Calculated properties

Task: estimate the DFT-r2SCAN result for P₃SSc₄ (Cmmm).
Answer: states at the Fermi level per eV per atom of its element (Sc 3d) 0.35, states at the Fermi level per eV per atom of its element (P 3p) 0.060 and states at the Fermi level per eV per atom of its element (S 3p) 0.044

Task: estimate the r2SCAN+rVV10 result for ScTe₈Zr₄ (R3̄m).
Answer: states at the Fermi level per eV per atom of its element (Sc 3d) 0.54, states at the Fermi level per eV per atom of its element (Zr 4d) 1.08, states at the Fermi level per eV per atom of its element (Te 5s) 0.006 and states at the Fermi level per eV per atom of its element (Te 5p) 0.11

Task: estimate the DFT-r2SCAN result for CuMg₂Sr (Cmcm).
Answer: states at the Fermi level per eV per atom of its element (Sr 4d) 0.83 and states at the Fermi level per eV per atom of its element (Cu 3d) 0.053

Task: estimate the DFT-r2SCAN result for Y10Al4Ge11 (C2/m).
Answer: states at the Fermi level per eV per atom of its element (Y 4d) 0.69, states at the Fermi level per eV per atom of its element (Al 3p) 0.17, states at the Fermi level per eV per atom of its element (Ge 4s) 0.026 and states at the Fermi level per eV per atom of its element (Ge 4p) 0.20

Q: What does DFT-r2SCAN give for AgPdS₄ (P2/c)?
A: The states at the Fermi level per eV per atom of its element (Ag 4d) is 0.36, the states at the Fermi level per eV per atom of its element (Pd 4d) is 0.53 and the states at the Fermi level per eV per atom of its element (S 3p) is 0.68.

Task: estimate the r2SCAN+rVV10 result for In₆Te₇ (P2₁/m).
Answer: states at the Fermi level per eV per atom of its element (In 5s) 0.023, states at the Fermi level per eV per atom of its element (In 5p) 0.009, states at the Fermi level per eV per atom of its element (Te 5s) 0.002 and states at the Fermi level per eV per atom of its element (Te 5p) 0.040

Q: What does DFT-r2SCAN give for Ba₃Sn₄Zn₄ (Immm)?
A: The states at the Fermi level per eV per atom of its element (Ba 5d) is 0.38, the states at the Fermi level per eV per atom of its element (Zn 3d) is 0.005, the states at the Fermi level per eV per atom of its element (Sn 5s) is 0.007 and the states at the Fermi level per eV per atom of its element (Sn 5p) is 0.26.

Q: What does DFT-r2SCAN give for BaLa₂Mn₆Si₆ (I4/mmm)?
A: The states at the Fermi level per eV per atom of its element (Ba 5d) is 0.16, the states at the Fermi level per eV per atom of its element (La 5d) is 0.35, the states at the Fermi level per eV per atom of its element (La 4f) is 0.078, the states at the Fermi level per eV per atom of its element (Mn 3d) is 0.49 and the states at the Fermi level per eV per atom of its element (Si 3p) is 0.19.

Task: estimate the DFT-r2SCAN result for CuAu12Zn3 (P4/mmm).
Answer: states at the Fermi level per eV per atom of its element (Cu 3d) 0.067, states at the Fermi level per eV per atom of its element (Au 5d) 0.11 and states at the Fermi level per eV per atom of its element (Zn 3d) 0.003

Q: What does DFT-r2SCAN give for ScNbAl2 (P4/mmm)?
A: The states at the Fermi level per eV per atom of its element (Sc 3d) is 0.90, the states at the Fermi level per eV per atom of its element (Nb 4d) is 1.06 and the states at the Fermi level per eV per atom of its element (Al 3p) is 0.36.

Task: estimate the DFT-r2SCAN result for Ca₂P₇Ru₁₂ (P6̄).
Answer: states at the Fermi level per eV per atom of its element (Ca 3d) 0.25, states at the Fermi level per eV per atom of its element (Ru 4d) 0.67 and states at the Fermi level per eV per atom of its element (P 3p) 0.12

Task: estimate the DFT-r2SCAN result for TaV₅W₄ (P4/mmm).
Answer: states at the Fermi level per eV per atom of its element (Ta 5d) 0.86, states at the Fermi level per eV per atom of its element (V 3d) 1.06 and states at the Fermi level per eV per atom of its element (W 5d) 0.63

Task: estimate the DFT-r2SCAN result for Ga₅RhSc₃ (Amm2).
Answer: states at the Fermi level per eV per atom of its element (Sc 3d) 0.56, states at the Fermi level per eV per atom of its element (Rh 4d) 0.39, states at the Fermi level per eV per atom of its element (Ga 4s) 0.018 and states at the Fermi level per eV per atom of its element (Ga 4p) 0.18

Q: What does DFT-r2SCAN give for Ag₅InZn (P4/mmm)?
A: The states at the Fermi level per eV per atom of its element (Ag 4d) is 0.052, the states at the Fermi level per eV per atom of its element (Zn 3d) is 0.006, the states at the Fermi level per eV per atom of its element (In 5s) is 0.12 and the states at the Fermi level per eV per atom of its element (In 5p) is 0.70.

Q: What does DFT-r2SCAN give for Hf₆N₈Sc (Fm3̄m)?
A: The states at the Fermi level per eV per atom of its element (Sc 3d) is 0.041, the states at the Fermi level per eV per atom of its element (Hf 5d) is 0.20 and the states at the Fermi level per eV per atom of its element (N 2p) is 0.052.

Q: What does DFT-r2SCAN give for Pd₈Zn (I4/mmm)?
A: The states at the Fermi level per eV per atom of its element (Pd 4d) is 1.47 and the states at the Fermi level per eV per atom of its element (Zn 3d) is 0.006.

Q: What does DFT-r2SCAN give for PtRhZn (Cm)?
A: The states at the Fermi level per eV per atom of its element (Rh 4d) is 0.90, the states at the Fermi level per eV per atom of its element (Pt 5d) is 0.43 and the states at the Fermi level per eV per atom of its element (Zn 3d) is 0.009.

Q: What does DFT-r2SCAN give for AlCuNi (P6₃/mmc)?
A: The states at the Fermi level per eV per atom of its element (Ni 3d) is 0.50, the states at the Fermi level per eV per atom of its element (Cu 3d) is 0.11 and the states at the Fermi level per eV per atom of its element (Al 3p) is 0.37.

Task: estimate the r2SCAN+rVV10 result for K₇P₄Zr (Pmn2₁).
Answer: states at the Fermi level per eV per atom of its element (Zr 4d) 0.045 and states at the Fermi level per eV per atom of its element (P 3p) 2.19

Q: What does DFT-r2SCAN give for Hf₃NiRu₂ (P4/mmm)?
A: The states at the Fermi level per eV per atom of its element (Hf 5d) is 0.37, the states at the Fermi level per eV per atom of its element (Ni 3d) is 0.39 and the states at the Fermi level per eV per atom of its element (Ru 4d) is 0.18.

Q: What does DFT-r2SCAN give for Ca4In3Ge (P4/mmm)?
A: The states at the Fermi level per eV per atom of its element (Ca 3d) is 0.28, the states at the Fermi level per eV per atom of its element (In 5s) is 0.050, the states at the Fermi level per eV per atom of its element (In 5p) is 0.47, the states at the Fermi level per eV per atom of its element (Ge 4s) is 0.040 and the states at the Fermi level per eV per atom of its element (Ge 4p) is 0.55.

Q: What does DFT-r2SCAN give for N₄SrZr₃ (R3̄m)?
A: The states at the Fermi level per eV per atom of its element (Sr 4d) is 0.22, the states at the Fermi level per eV per atom of its element (Zr 4d) is 0.38 and the states at the Fermi level per eV per atom of its element (N 2p) is 0.074.

Q: What does DFT-r2SCAN give for CaLa2Cu2 (P4/mbm)?
A: The states at the Fermi level per eV per atom of its element (Ca 3d) is 0.69, the states at the Fermi level per eV per atom of its element (La 5d) is 1.48, the states at the Fermi level per eV per atom of its element (La 4f) is 0.14 and the states at the Fermi level per eV per atom of its element (Cu 3d) is 0.071.

Q: What does DFT-r2SCAN give for Mg₂NiPtZn₂Zr₂ (P4̄m2)?
A: The states at the Fermi level per eV per atom of its element (Zr 4d) is 1.09, the states at the Fermi level per eV per atom of its element (Ni 3d) is 0.42, the states at the Fermi level per eV per atom of its element (Pt 5d) is 0.23 and the states at the Fermi level per eV per atom of its element (Zn 3d) is 0.019.